formula & symmetry & functional & remark & result \\
\hline
Hf4Ir5Zn & P4/mmm, #123 & r2SCAN & - & volume of the conventional unit cell 167.1 Å³; number of atoms in the cell 10 \\
Ba6MgPbO2 & Fm-3m & SevenNet-0 (machine-learned potential) & - & unit cell volume (40 atoms) 1405 Å³ \\
CaLaAl3O7 & P21, #4 & r2SCAN & - & conventional cell volume (Z = 2) 313.7 Å³; volume per atom 13.07 Å³ \\
AgIn2Au & I4mm & BEEF-vdW & - & volume of the unit cell (Z = 2) 192.0 Å³ \\
PtNi2CuRu4 & P4mm & r2SCAN & - & conventional cell volume 102.4 Å³; number of atoms in the cell 8; volume per atom 12.80 Å³ \\
Bi3NbO5 & Pca21 & r²SCAN+rVV10 & - & unit cell volume (Z = 4) 644.0 Å³ \\
Ca2LaN2 & C2/m & vdW-DF2 & - & unit cell volume (Z = 2) 230.4 Å³ \\
LiZrBi & P4/nmm, #129 & r²SCAN+rVV10 & - & unit cell volume (Z = 2) 146.0 Å³; volume per atom 24.34 Å³ \\
Ag2CdGeS4 & I-42m, #121 & PBEsol & - & conventional cell volume 356.6 Å³; number of formula units Z 2 \\
Sc3Y2GaN6 & R3, #146 & PET-OMAD-S (machine-learned potential) & - & volume of the unit cell (hexagonal axes) 505.7 Å³; number of formula units Z 3 \\
Rb3PbMn2F9 & P4/mmm, #123 & PBE+U & - & cell volume (15 atoms) 278.9 Å³ \\
PtIn3 & I4/mmm, #139 & BLYP & - & volume of the unit cell (Z = 2) 196.8 Å³ \\
NiAs-type PtBi & P63/mmc, #194 & TM & - & unit cell volume 90.57 Å³; number of atoms in the cell 4 \\
Ca2Zn2S3Se & P3m1, #156 & PBEsol & - & volume of the unit cell (8 atoms) 202.8 Å³ \\
Sr3Y(BO3)3 & R-3, #148 & r2SCAN & - & cell volume V (hexagonal axes) 1244 Å³; number of atoms in the cell 96 \\
Ga4B2N4AsP & Cm, #8 & PET-OMat-S (machine-learned potential) & - & cell volume V (24 atoms) 292.3 Å³; volume per atom 12.18 Å³ \\
Nb4AsP3 & C2, #5 & SevenNet-0 (machine-learned potential) & - & unit cell volume 267.1 Å³; number of formula units Z 2; volume per atom 16.70 Å³ \\
GeZn3O4 & P4/mmm, #123 & r2SCAN & - & volume of the conventional unit cell (Z = 1) 85.55 Å³ \\
CuHgF5 & C2/m & r2SCAN & - & unit-cell volume 187.6 Å³; number of formula units Z 2 \\
Nb2WMo4 & R3m & r2SCAN & - & volume of the conventional unit cell (hexagonal axes) 341.1 Å³; number of atoms in the cell 21 \\
Rh4Ru & R-3m & HSE06 & - & volume of the unit cell (hexagonal axes) 201.5 Å³; number of atoms in the cell 15; volume per atom 13.43 Å³ \\
Y4Rh2IrGa & P4/mmm, #123 & r2SCAN & - & conventional cell volume (Z = 1) 165.4 Å³ \\
Ge3Sn2Se4Te & R3m, #160 & PBEsol & - & unit cell volume (hexagonal axes) 732.1 Å³; number of atoms in the cell 30; volume per atom 24.40 Å³ \\
CdScAsSe & R3m, #160 & LDA & - & volume of the unit cell (hexagonal axes) 322.0 Å³; number of formula units Z 3; volume per atom 26.83 Å³ \\
Li2PtH4 & I4/mmm, #139 & HSE06 & - & unit cell volume (Z = 2) 131.5 Å³ \\
AgBeAs & P63/mmc, #194 & PET-MAD-S 1.6 (machine-learned potential) & - & volume of the unit cell (Z = 2) 103.0 Å³ \\
HfPt2Ni & P4/mmm & GAM & - & cell volume (Z = 1) 61.69 Å³ \\
Cd2AsBr & P-6m2, #187 & LDA & - & volume of the unit cell (4 atoms) 95.76 Å³; volume per atom 23.94 Å³ \\
CsTi9Sb6Te6 & P-31m, #162 & r²SCAN+rVV10 & - & volume of the unit cell (Z = 1) 635.1 Å³ \\
PtSnSe & Pca21, #29 & PBEsol & - & conventional cell volume 246.5 Å³; number of formula units Z 4 \\
CdSbP & C2, #5 & r2SCAN & - & volume of the conventional unit cell 322.5 Å³; number of formula units Z 4; volume per atom 26.87 Å³ \\
SrCdIn2Ge & I4mm & SevenNet-l3i5 (machine-learned potential) & doubtful: it relaxed to a cell whose proportions differ from the given one's by over 8% & volume of the conventional unit cell (Z = 2) 274.1 Å³ \\